Co2NiCu3Zn3Al3 (No. 35); r²SCAN+rVV10; V/N: 12.0 A^3/atom
MgZnScAs2 (P3m1); PBEsol; V/N: 19.4 A^3/atom